Calculated properties

compound & symmetry & theory & result \\
\hline
La1 Rb1 S4 Sn1 & P2$_1$/m, no. 11 & r2SCAN+rVV10 & nearest neighbours (Sn–S) 2.35 Å; nearest neighbours (La–S) 2.93 Å; nearest neighbours (Rb–S) 3.25 Å \\
Fe15Ni & Pm-3m & DFT (r2SCAN) & nearest neighbours (Fe–Fe) 2.47 Å; nearest neighbours (Fe–Ni) 2.47 Å \\
As2 La4 S1 Se1 & Imma, no. 74 & r2SCAN+rVV10 & nearest neighbours (La–As) 3.01 Å; nearest neighbours (La–S) 3.03 Å; nearest neighbours (La–Se) 3.07 Å \\
AgAuBr4 & C2/c & r2SCAN+rVV10 & nearest neighbours (Au–Br) 2.46 Å; nearest neighbours (Ag–Br) 2.70 Å \\
Co4 O8 Sr1 & C2/m, no. 12 & r2SCAN+U & nearest neighbours (Co–O) 1.87 Å; nearest neighbours (Sr–O) 2.52 Å \\
Cl1 F2 H1 Pb1 & P2$_1$/m, no. 11 & DFT (r2SCAN) & nearest neighbours (H–F) 1.00 Å; nearest neighbours (Pb–F) 2.60 Å; nearest neighbours (Pb–Cl) 2.90 Å \\
Mg2Pd3In & P-3m1 & DFT (r2SCAN) & nearest neighbours (Mg–Pd) 2.72 Å; nearest neighbours (Pd–In) 2.76 Å \\
Al1 Ba2 F11 Sn2 & P3$_2$, no. 145 & DFT (r2SCAN) & nearest neighbours (Al–F) 1.77 Å; nearest neighbours (Sn–F) 2.07 Å; nearest neighbours (Ba–F) 2.58 Å \\
Ni4 O12 Sb2 Zn3 & C2/c, no. 15 & r2SCAN+U & nearest neighbours (Zn–O) 1.90 Å; nearest neighbours (Sb–O) 1.96 Å; nearest neighbours (Ni–O) 1.99 Å \\
Cu3 Ni4 O12 Zn1 & Im$\bar{3}$, no. 204 & r2SCAN+U & nearest neighbours (Cu–O) 1.85 Å; nearest neighbours (Ni–O) 1.90 Å; nearest neighbours (Zn–O) 2.50 Å \\
O8 Se2 Sr1 Zn1 & R$\bar{3}$, no. 148 & DFT (r2SCAN) & nearest neighbours (Se–O) 1.65 Å; nearest neighbours (Zn–O) 2.10 Å; nearest neighbours (Sr–O) 2.87 Å \\
RbLu(CO3)2 & C2/c & DFT (r2SCAN) & nearest neighbours (C–O) 1.26 Å; nearest neighbours (Lu–O) 2.25 Å; nearest neighbours (Rb–O) 2.85 Å \\